MgNiIn2 (No. 63) by r²SCAN -> L* 80, CIELAB a* -1, CIELAB b* -8, chroma in the CIE L*a*b* colour space 8
ZrCu2Zn3 (P63/mmc) by r²SCAN -> L* 79, CIELAB a* 3, CIELAB b* 11, chroma in the CIE L*a*b* colour space 11